Computed values

LaRuGa<sub>4</sub> in Pmma; r²SCAN; unscreened Drude plasma frequency ħω_p: 3.52 eV; minimum principal-axis bare plasma energy ħω_p,min: 3.14 eV; lowest plasmon energy: 14.10 eV; fraction of incident sunlight absorbed by an opaque specimen: 46 %; visible light transmission (VLT) through a 10 nm film: 19 %; width of the hyperbolic frequency range: 0.00 eV